hexagonal Ba2HgAlSi2 [P-6m2] by DFT-r2SCAN => unit cell volume 172.0 Å³, number of atoms in the cell 6
rhombohedral NaInBr4 [R-3m] by DFT-PBE => cell volume (hexagonal axes, Z = 3) 548.8 Å³
triclinic CsNiCr2O8 [P-1] by r2SCAN+U => unit cell volume 189.4 Å³, number of atoms in the cell 12, volume per atom 15.78 Å³
cubic Rb3CoH6 [Fm-3m] by DFT-PBEsol => volume of the conventional unit cell 596.6 Å³, number of formula units Z 4, volume per atom 14.91 Å³
KRbRuSe2Cl4 [I-4m2] by DFT-r2SCAN => unit-cell volume (Z = 2) 480.2 Å³
tetragonal gadolinium dicarbide by optB88-vdW => volume of the unit cell 87.30 Å³, number of formula units Z 2
tetragonal CaFePtSi2 [I-4m2] by PET-OMat-S (machine-learned potential) => volume of the unit cell (10 atoms) 163.4 Å³
tetragonal Fe2TeSe6 [P4_2/mnm] by DFT-PBEsol => volume of the unit cell (18 atoms) 384.5 Å³